Simulation summary

PET-OMAD-S+D3(BJ) (machine-learned potential) gives C$_{20}$H$_{14}$N$_4$ (space group No. 2) a unit cell volume (38 atoms) of 354.4 Å³ and a volume per atom of 9.325 Å³.

r2SCAN gives Nb$_2$CP (space group No. 194) a cell volume V (Z = 2) of 109.3 Å³.

HSE06 gives Sr$_3$GeO$_5$ (space group No. 215) a unit cell volume of 149.6 Å³, a number of atoms in the cell of 9 and a volume per atom of 16.62 Å³.

r2SCAN+rVV10 predicts that Cd$_4$N (space group No. 221) has a conventional cell volume of 96.61 Å³, a number of atoms in the cell of 5 and a volume per atom of 19.32 Å³.

r2SCAN predicts that Co2Al2Si (space group C2/m) has a conventional cell volume (Z = 2) of 126.6 Å³ and a volume per atom of 12.66 Å³.

r2SCAN predicts that tetragonal MnFeAs (space group No. 129) has a cell volume V (Z = 2) of 87.78 Å³.

LCBOP (force field) predicts that diamond (C) has a unit-cell volume of 45.32 Å³ and a number of atoms in the cell of 8.

PBEsol gives ThCr2Si2-type BaRh$_2$As$_2$ a cell volume (10 atoms) of 208.7 Å³ and a volume per atom of 20.87 Å³.

r2SCAN gives Mg$_6$Pd$_{10}$Cu (space group No. 162) a cell volume V of 263.7 Å³ and a number of formula units Z of 1.

r2SCAN predicts that CaYO(BO$_3$) (space group No. 62) has a cell volume V of 359.0 Å³ and a number of atoms in the cell of 28.

MACE-MPA-0 (machine-learned potential) predicts that CsBaBr$_3$ (space group No. 62) has a unit cell volume of 875.8 Å³, a number of formula units Z of 4 and a volume per atom of 43.79 Å³.

PBEsol predicts that Sb$_2$Au$_2$Sn (space group No. 156) has a cell volume V of 121.3 Å³, a number of formula units Z of 1 and a volume per atom of 24.26 Å³.

r2SCAN+rVV10 predicts that Bi$_2$InS$_4$Cl (space group No. 12) has a unit cell volume of 796.5 Å³ and a number of formula units Z of 4.

vdW-DF3-opt2 gives Hf2Si (space group P63/mmc) a conventional cell volume of 109.1 Å³, a number of formula units Z of 2 and a volume per atom of 18.19 Å³.

HSE06 predicts that Mg$_2$HgZn$_2$Te$_5$ (space group No. 160) has a cell volume V (hexagonal axes, 30 atoms) of 964.6 Å³.

r2SCAN+rVV10 predicts that HfCuZn$_6$ (space group No. 123) has a unit cell volume of 114.7 Å³, a number of atoms in the cell of 8 and a volume per atom of 14.34 Å³.

MACE-MPA-0+D3(BJ) (machine-learned potential) predicts that ZnAl$_2$HfO$_6$ (space group No. 164) has a unit-cell volume (10 atoms) of 112.2 Å³.

MACE-MPA-0 (machine-learned potential) predicts that CuInO$_2$ (space group No. 99) has a conventional cell volume (Z = 1) of 53.76 Å³.

r2SCAN gives Y$_4$MgAl$_3$ (space group No. 123) a conventional cell volume of 193.1 Å³ and a number of atoms in the cell of 8.

r2SCAN predicts that Na2Ti4O9 (space group P-3c1) has a cell volume V of 341.7 Å³ and a number of atoms in the cell of 30.

r2SCAN gives BaLuCuAlO$_5$ (space group No. 99) a unit cell volume (Z = 1) of 110.6 Å³.

r2SCAN gives IrCuMg$_4$ (space group No. 123) a cell volume (Z = 1) of 120.4 Å³ and a volume per atom of 20.07 Å³.

PBEsol gives Li$_2$CdSiS$_3$Te (space group No. 8) a unit-cell volume of 354.5 Å³ and a number of formula units Z of 2.

HSE06 gives rocksalt VN a unit cell volume of 73.12 Å³ and a number of atoms in the cell of 8.

SevenNet-l3i5 (machine-learned potential) gives Ti$_4$Mn (space group No. 87) a cell volume V of 155.4 Å³ and a number of formula units Z of 2.

r2SCAN predicts that Cu$_2$InGaO$_4$ (space group No. 187) has a volume of the conventional unit cell of 196.3 Å³, a number of atoms in the cell of 16 and a volume per atom of 12.27 Å³.

r2SCAN predicts that Lu$_2$Os$_2$Rh$_3$B$_4$ (space group No. 69) has a volume of the conventional unit cell of 589.6 Å³, a number of formula units Z of 4 and a volume per atom of 13.40 Å³.

HSEsol predicts that BaZn2O3 (space group Immm) has a unit-cell volume of 154.4 Å³ and a number of atoms in the cell of 12.

r2SCAN gives TaRuN (space group No. 129) a unit cell volume of 71.65 Å³ and a number of atoms in the cell of 6.

r2SCAN gives LiCa$_3$Ni$_8$O$_{16}$ (space group No. 1) a unit cell volume of 265.7 Å³ and a number of formula units Z of 1.

PBEsol+D3(BJ) gives Mg3Sb2 (space group P-3m1) a conventional cell volume of 124.8 Å³ and a number of formula units Z of 1.

PET-OMat-S (machine-learned potential) gives HfSi$_2$N$_4$ (space group No. 11) a unit cell volume (14 atoms) of 174.5 Å³.